First-principles data

1. tetragonal Ba6CdSn3Nb2O18 [I4mm]: DFT (r2SCAN) net magnetic moment 0.00 μB/atom
2. monoclinic Cr2V3Se6 [C2/m]: DFT (r2SCAN) net magnetic moment 0.00 μB/atom
3. trigonal Ho2O2(CN2) [P-3m1]: DFT (r2SCAN) (remark: 4f moments left out) net magnetic moment 0.00 μB/atom
4. hexagonal K2AlNbO5 [P-6m2]: DFT (PBEsol) net magnetic moment 0.00 μB/atom
5. hexagonal HfMnAs2 [P63mc]: DFT (r2SCAN) net magnetic moment 0.00 μB/atom
6. monoclinic FeCl3·2H2O [C2/m]: r²SCAN+rVV10 net magnetic moment 0.00 μB/atom
7. hexagonal Y3PdAl5 [P-62m]: DFT (r2SCAN) net magnetic moment 0.00 μB/atom
8. rhombohedral Ba2Fe5O10 [R-3m]: DFT (r2SCAN) net magnetic moment 0.65 μB/atom